Calculated properties

| formula | symmetry | theory | modulus of the Pa atomic spin moment with SO coupling [μ_B] | total spin magnetic moment with spin-orbit coupling [μB per formula unit] |
|---|---|---|---|---|
| Li2Y2PaS6 | C2/m | r²SCAN | 0.81 | 0.93 |